Simulation summary

r2SCAN+rVV10 predicts that La2SbP [R-3m] has an occupation n_5d per La atom of 1.9, an occupation n_4f per La atom of 0.2, a DOS-weighted average of E − E_F over occupied La 4f states of -1.24 eV, an occupation n_5s per Sb atom of 1.5, a DOS-weighted average of E − E_F over occupied Sb 5s states of -8.27 eV and an occupation n_5p per Sb atom of 3.8.
r2SCAN+rVV10 predicts that lead bismuth sulfide (PbBi₄S₇) [Cm] has an occupation n_6s per Pb atom of 1.9, a DOS-weighted average of E − E_VBM over occupied Pb 6s states of -6.76 eV, an occupation n_6p per Pb atom of 1.5, an occupation n_6s per Bi atom of 2.0, a DOS-weighted average of E − E_VBM over occupied Bi 6s states of -10.01 eV and an occupation n_6p per Bi atom of 2.2.
DFT (r2SCAN) predicts that Cu6Zn8Si [R-3] has an occupation n_3d per Cu atom of 9.8, a DOS-weighted average of E − E_F over occupied Cu 3d states of -3.60 eV, an occupation n_3d per Zn atom of 10, a DOS-weighted average of E − E_F over occupied Zn 3d states of -7.41 eV, an occupation n_3p per Si atom of 3.6 and a DOS-weighted average of E − E_F over occupied Si 3p states of -3.98 eV.
DFT (r2SCAN) predicts that Ce2W2N5H [Amm2] has an occupation n_2p per N atom of 4.0, a DOS-weighted average of E − E_F over occupied N 2p states of -4.41 eV, an occupation n_1s per H atom of 1.2 and a DOS-weighted average of E − E_F over occupied H 1s states of -6.12 eV.